Simulation summary

Task: estimate the HSE06 + SOC result for electrons in the conduction band of trigonal LaPdSbO<sub>6</sub> (P312).
Answer: thermoelectric power at 300 K and a carrier density of 1e+18 cm⁻³ -660 uV/K, thermoelectric power at 300 K and a carrier density of 1e+19 cm⁻³ -462 uV/K, thermoelectric power at 300 K and a carrier density of 1e+20 cm⁻³ -272 uV/K and thermoelectric power at 300 K and a carrier density of 1e+21 cm⁻³ -116 uV/K

Task: estimate the r2SCAN + SOC result for electrons in the conduction band of trigonal LaMgAuP<sub>2</sub> (P3m1) (remark: The undoped crystal's own electrons and holes change the coefficient by 10 μV/K or more up to 10¹⁸ per cm³ at 600 K and up to 10¹⁹ at 900 K, and the second set's often at heavier doping and lower temperature too. Those values hang on the gap, and on giving electrons and holes the same relaxation time. r2SCAN usually makes a gap too narrow. HSE06 gives these bands a gap of 0.81 eV).
Answer: thermoelectric power at 300 K and a carrier density of 1e+18 cm⁻³ -552 uV/K, thermoelectric power at 300 K and a carrier density of 1e+19 cm⁻³ -355 uV/K, thermoelectric power at 300 K and a carrier density of 1e+20 cm⁻³ -166 uV/K and thermoelectric power at 300 K and a carrier density of 1e+21 cm⁻³ -43 uV/K

Task: estimate the HSE06 + SOC result for electrons in the conduction band of rhombohedral TlYS<sub>2</sub> (R-3m).
Answer: thermoelectric power at 300 K and a carrier density of 1e+18 cm⁻³ -590 uV/K, thermoelectric power at 300 K and a carrier density of 1e+19 cm⁻³ -392 uV/K, thermoelectric power at 300 K and a carrier density of 1e+20 cm⁻³ -201 uV/K and thermoelectric power at 300 K and a carrier density of 1e+21 cm⁻³ -58 uV/K

Q: What does r2SCAN + SOC give for holes in C18H12N6O4Zn (C2) (remark: The holes are so heavy that they may hop rather than move in bands, which the calculation assumes)?
A: The thermoelectric power at 300 K and a carrier density of 1e+18 cm⁻³ is 685 uV/K, the thermoelectric power at 300 K and a carrier density of 1e+19 cm⁻³ is 487 uV/K, the thermoelectric power at 300 K and a carrier density of 1e+20 cm⁻³ is 292 uV/K and the thermoelectric power at 300 K and a carrier density of 1e+21 cm⁻³ is 115 uV/K.

Q: What does r2SCAN + SOC give for hole transport in ε-MoO<sub>3</sub>?
A: The thermoelectric power at 300 K and a carrier density of 1e+18 cm⁻³ is 684 uV/K, the thermoelectric power at 300 K and a carrier density of 1e+19 cm⁻³ is 485 uV/K, the thermoelectric power at 300 K and a carrier density of 1e+20 cm⁻³ is 287 uV/K and the thermoelectric power at 300 K and a carrier density of 1e+21 cm⁻³ is 97 uV/K.

Task: estimate the HSE06 + SOC result for electrons in the conduction band of monoclinic BaGaSbO<sub>5</sub> (C2/c).
Answer: thermoelectric power at 300 K and a carrier density of 1e+18 cm⁻³ -354 uV/K, thermoelectric power at 300 K and a carrier density of 1e+19 cm⁻³ -169 uV/K and thermoelectric power at 300 K and a carrier density of 1e+20 cm⁻³ -48 uV/K

Q: What does HSE06 + SOC give for electrons in the conduction band of orthorhombic Ag<sub>2</sub>BiO<sub>3</sub> (Pnn2)?
A: The thermoelectric power at 300 K and a carrier density of 1e+18 cm⁻³ is -649 uV/K, the thermoelectric power at 300 K and a carrier density of 1e+19 cm⁻³ is -451 uV/K, the thermoelectric power at 300 K and a carrier density of 1e+20 cm⁻³ is -254 uV/K and the thermoelectric power at 300 K and a carrier density of 1e+21 cm⁻³ is -74 uV/K.

Task: estimate the HSE06 + SOC result for electrons in the conduction band of monoclinic CaGe<sub>4</sub>O<sub>9</sub> (C2).
Answer: thermoelectric power at 300 K and a carrier density of 1e+18 cm⁻³ -364 uV/K, thermoelectric power at 300 K and a carrier density of 1e+19 cm⁻³ -177 uV/K and thermoelectric power at 300 K and a carrier density of 1e+20 cm⁻³ -51 uV/K

Task: estimate the r2SCAN + SOC result for electrons in the conduction band of rhombohedral CuGaTeSe (R3m) (remark: The undoped crystal's own electrons and holes change the coefficient by 10 μV/K or more up to 10²¹ per cm³ at 300 K, up to 10²¹ at 600 K and up to 10²¹ at 900 K, and the second set's often at heavier doping and lower temperature too. Those values hang on the overlap, and on giving electrons and holes the same relaxation time. r2SCAN can close a real gap. HSE06 gives these bands no gap).
Answer: thermoelectric power at 300 K and a carrier density of 1e+18 cm⁻³ -40 uV/K, thermoelectric power at 300 K and a carrier density of 1e+19 cm⁻³ -41 uV/K, thermoelectric power at 300 K and a carrier density of 1e+20 cm⁻³ -44 uV/K and thermoelectric power at 300 K and a carrier density of 1e+21 cm⁻³ -45 uV/K

Q: What does HSE06 + SOC give for hole transport in orthorhombic Rb<sub>4</sub>Mg<sub>3</sub>H<sub>10</sub> (Cmce)?
A: The thermoelectric power at 300 K and a carrier density of 1e+18 cm⁻³ is 618 uV/K, the thermoelectric power at 300 K and a carrier density of 1e+19 cm⁻³ is 421 uV/K and the thermoelectric power at 300 K and a carrier density of 1e+20 cm⁻³ is 231 uV/K.

Task: estimate the r2SCAN + SOC result for electrons in the conduction band of tetragonal LaSe<sub>2</sub> (P4/nmm) (remark: The undoped crystal's own electrons and holes change the coefficient by 10 μV/K or more up to 10²¹ per cm³ at 300 K, up to 10²¹ at 600 K and up to 10²¹ at 900 K, and the second set's often at heavier doping and lower temperature too. Those values, of which some even have their sign reversed, hang on the overlap, and on giving electrons and holes the same relaxation time. r2SCAN can close a real gap).
Answer: thermoelectric power at 300 K and a carrier density of 1e+21 cm⁻³ 2 uV/K

Q: What does HSE06 + SOC give for electrons in ZrSiO4 (I41/amd)?
A: The thermoelectric power at 300 K and a carrier density of 1e+18 cm⁻³ is -770 uV/K, the thermoelectric power at 300 K and a carrier density of 1e+19 cm⁻³ is -572 uV/K, the thermoelectric power at 300 K and a carrier density of 1e+20 cm⁻³ is -374 uV/K and the thermoelectric power at 300 K and a carrier density of 1e+21 cm⁻³ is -179 uV/K.

Task: estimate the r2SCAN + SOC result for electrons in the conduction band of monoclinic Zn<sub>2</sub>Ge<sub>2</sub>As<sub>3</sub>P (C2) (remark: The undoped crystal's own electrons and holes change the coefficient by 10 μV/K or more up to 10¹⁸ per cm³ at 900 K, and the second set's often at heavier doping and lower temperature too. Those values hang on the gap, and on giving electrons and holes the same relaxation time. r2SCAN usually makes a gap too narrow. HSE06 gives these bands a gap of 1.30 eV).
Answer: thermoelectric power at 300 K and a carrier density of 1e+18 cm⁻³ -237 uV/K, thermoelectric power at 300 K and a carrier density of 1e+19 cm⁻³ -164 uV/K, thermoelectric power at 300 K and a carrier density of 1e+20 cm⁻³ -93 uV/K and thermoelectric power at 300 K and a carrier density of 1e+21 cm⁻³ -40 uV/K

Q: What does r2SCAN + SOC give for hole transport in 3R-WS<sub>2</sub> (R3m) (remark: The undoped crystal's own electrons and holes change the coefficient by 10 μV/K or more up to 10¹⁸ per cm³ at 900 K, and the second set's often at heavier doping and lower temperature too. Those values hang on the gap, and on giving electrons and holes the same relaxation time. r2SCAN usually makes a gap too narrow. HSE06 gives these bands a gap of 1.45 eV)?
A: The thermoelectric power at 300 K and a carrier density of 1e+18 cm⁻³ is 440 uV/K, the thermoelectric power at 300 K and a carrier density of 1e+19 cm⁻³ is 247 uV/K, the thermoelectric power at 300 K and a carrier density of 1e+20 cm⁻³ is 88 uV/K and the thermoelectric power at 300 K and a carrier density of 1e+21 cm⁻³ is 32 uV/K.

Q: What does r2SCAN + SOC give for electrons in CaTiGeO5 (C2/c)?
A: The thermoelectric power at 300 K and a carrier density of 1e+18 cm⁻³ is -529 uV/K, the thermoelectric power at 300 K and a carrier density of 1e+19 cm⁻³ is -333 uV/K, the thermoelectric power at 300 K and a carrier density of 1e+20 cm⁻³ is -158 uV/K and the thermoelectric power at 300 K and a carrier density of 1e+21 cm⁻³ is -72 uV/K.

Q: What does HSE06 give for hole transport in cubic DyP (Fm-3m)?
A: The thermoelectric power at 300 K and a carrier density of 1e+18 cm⁻³ is -6 uV/K, the thermoelectric power at 300 K and a carrier density of 1e+19 cm⁻³ is -6 uV/K, the thermoelectric power at 300 K and a carrier density of 1e+20 cm⁻³ is -4 uV/K and the thermoelectric power at 300 K and a carrier density of 1e+21 cm⁻³ is 17 uV/K.